DFT results

## K2CaCl4 [Pbam]
r2SCAN+rVV10 results
m_e*: 0.54 m0

## PrCsS₂ [P6₃/mmc, no. 194]
HSE06 results
remark: 4f levels left out
computed E_g^dir: 3.46 eV

## In₂Pd₅Mn [Fmmm, no. 69]
r2SCAN results
remark: metallic, and in good metals electrons carry most of the heat
bulk modulus divided by modulus of rigidity: 3.30
compressional wave velocity: 4.41 km s⁻¹
v_t: 2.05 km s⁻¹
mean acoustic wave velocity: 2.31 km s⁻¹
Debye temperature (Θ_D): 272 K
minimum phonon thermal conductivity: 0.74 W/(m K)

## Ru₂B₃ [P6₃/mmc, no. 194]
r2SCAN results
net magnetization: 0.00 μ_B/atom

## Y₈PSe₄S₃ [R3̄m, no. 166]
r2SCAN results
cell volume per atom: 22.8 Å^3/atom

## TlC3H2Se [P-1]
HSE06 + spin-orbit coupling results
thermopower S (undoped, T = 900 K): -112 μV/K

## CuBa₂O₂F₂ [I4/mmm, no. 139], for T = 300 K
r2SCAN results
median group speed of heat-carrying modes in the direction of best heat conduction: 2.0 km s⁻¹
median relaxation time of heat-carrying phonons along the highest-κ direction: 3.5 ps

## AlCu₃Ni₆ [P2₁/m, no. 11]
r2SCAN results
magnetization: 0.21 T
spin polarisation P(E_F): -56 %

## alpha-Si₃N₄ [P31c, no. 159], point defect Ti_Si, on the 6c site with fractional coordinates (0.08, 0.51, 0)
r2SCAN with HSE06 band edges results
(0/-) CTL above the VBM: 4.17 eV
(0/-) CTL below the CBM: 1.97 eV
(-/2-) CTL above the VBM: 5.62 eV
(-/2-) CTL below the CBM: 0.52 eV

## PbPdCa [P6̄2m, no. 189]
r2SCAN results
computed band gap with SOC: 0.00 eV

## R-3m SrSn2As2(0001) on P63/mmc Zr(0001)
r2SCAN+rVV10 results
work of separation per unit area: 1.51 J/m2
shortest nearest-neighbor distance across the interface: 2.74 Å
ΔΦ (SrSn₂As₂ relative to Zr): -0.55 eV

## Pd₃ScZn₂ [P4/mmm, no. 123]
PET-OMAD-S (machine-learned potential) results
G_VRH: 32.10 GPa
VRH-averaged elastic modulus E: 89.23 GPa
elastic constant C11: 147.1 GPa
elastic constant C12: 139.8 GPa
elastic constant C13: 108.7 GPa
elastic constant C33: 212.1 GPa

## Co₂Rb₂O₃ [Pnma, no. 62]
r2SCAN+U results
nearest-neighbour bond length d(Co–O): 1.82 Å
nearest-neighbour bond length d(Rb–O): 2.85 Å

## PuPb₂NaCl₈ [P2/m, no. 10]
r2SCAN+U results
energy separation between the spin-up and spin-down valence band maxima: 0.77 eV
CBM offset between the two spin channels: 1.30 eV

## Mn2Pd5Cu [I4/mmm]
r2SCAN results
elastic shear modulus: 61.4 GPa
E: 163 GPa
transverse contraction ratio: 0.33
density: 10.2 g cm⁻³
B: 161 GPa
universal anisotropy index A^U: 1.3

## Si₂Ge₃C [Imm2, no. 44], under an applied pressure of 10 GPa
HSE06 results
lowest optical phonon frequency at Γ (imaginary shown as negative): 87.62 cm^-1